Within DFT-r2SCAN, ScBN2 (space group I-42d) is found to have a volume of 8.6 Å³/atom.

Ag<sub>2</sub>Sr<sub>2</sub>AsPO<sub>8</sub> (space group #38) (-2% [010] uniaxial strain) was studied in DFT-r2SCAN, where its wavenumber of the lowest-lying optical phonon at the Brillouin zone centre (negative if imaginary) equals 27.09 cm⁻¹, its average high-frequency dielectric constant equals 3.312 and its direction-averaged n(0) equals 1.820.

orthorhombic CoB (001)/trigonal ZrSe<sub>2</sub> (0001) was studied in r2SCAN+rVV10, where its smallest cross-interface atomic separation equals 2.35 angstrom and its dipole potential step across the interface equals -0.35 eV.

Within DFT-r2SCAN, Nb<sub>3</sub>Y<sub>2</sub>Ge<sub>4</sub> (space group #14) is found to have a principal EFG component V<sub>zz</sub> at the Y site of -2.52 ×10²¹ V/m² and an Y quadrupolar asymmetry parameter η<sub>Q</sub> of 0.49.